Computed values

TlSiTe3 (space group P-31m) was studied in vdW-DF-cx, where its lowest optical phonon at the zone centre (negative if imaginary) equals -28.63 cm⁻¹. Tl2SeBr4Cl2 (space group I4/mmm) was studied in r2SCAN+rVV10, where its electron mass (in the ab plane) equals 0.37 m_e and its electron mass (along c) equals 0.57 m_e. Within r²SCAN, Cu2HfTe2Se (space group C2/m) is found to have a gap slope with pressure of -77.2 meV/GPa, a calculated gap slope with log volume of 3.22 eV, a calculated least direct gap slope with log volume of 2.14 eV and a hydrostatic bulk modulus of 41.7 GPa. FrY3F10 (space group Fm-3m) was studied in r²SCAN, where its electron density of states mass equals 2.1 m_e, its effective density of conduction states at 300 K equals 7.5e+19 per cm³, its distance to the next conduction band equals 0.44 eV, its hole mass equals 11 m_e, its hole density of states mass equals 27 m_e and its effective density of valence states at 300 K equals 3.5e+21 per cm³. BaSr2Al2Sn2 (space group Immm) was studied in r²SCAN, where its shear modulus equals 28.3 GPa, its Young's modulus equals 68.2 GPa, its Poisson ratio equals 0.20, its density equals 4.31 g/cm³, its hydrostatic bulk modulus equals 37.9 GPa and its universal anisotropy index equals 0.11. Within r2SCAN+rVV10, amorphous Ge45Te39Se16 (remark: a learned potential made the glass; this method failed its lab check; its conductivities tend to be low) is found to have a Allen-Feldman thermal conductivity (100 K) of 0.149 W/(m K), a Allen-Feldman thermal conductivity (150 K) of 0.157 W/(m K), a Allen-Feldman thermal conductivity (200 K) of 0.160 W/(m K), a Allen-Feldman thermal conductivity (250 K) of 0.161 W/(m K), a Allen-Feldman thermal conductivity (400 K) of 0.163 W/(m K) and a Allen-Feldman thermal conductivity (500 K) of 0.163 W/(m K). Within r2SCAN+rVV10, HfMo2O8 (space group P-31c) is found to have a shear modulus of 19 GPa and a Young's modulus of 49 GPa. Cs2CuICl6 (space group I4/mmm) was studied in r2SCAN+rVV10, where its electron mass (in the ab plane) equals 0.15 m_e. Al5O6(BO3) (space group Cmc2_1) was studied in r²SCAN, where its vibrational free energy (50 K) equals 100 meV/atom, its vibrational free energy (100 K) equals 100 meV/atom, its vibrational free energy (200 K) equals 95 meV/atom, its vibrational free energy (298 K) equals 86 meV/atom, its vibrational free energy (600 K) equals 28 meV/atom and its vibrational free energy (1000 K) equals -99 meV/atom. Within r²SCAN, MgRhPdCu (space group F-43m) is found to have a colour CIELAB (L*) of 82, a colour CIELAB (a*) of 0.00, a colour CIELAB (b*) of 2 and a colour CIELAB (C*) of 2. Within r²SCAN, praseodymium oxide bromide (space group P4/nmm) is found to have an electronic permittivity of 4.26, an ionic permittivity of 8.33, a refractive index of 2.06, a birefringence of 0.093, a reflectance below the gap of 0.121 and an electronic polarisability of 8.07 Å³ per formula unit. LiMn5Cl12 (space group C2/m) was studied in r2SCAN+U+rVV10, where its nearest neighbours (Mn–Cl) equals 2.42 Å and its nearest neighbours (Li–Cl) equals 2.54 Å.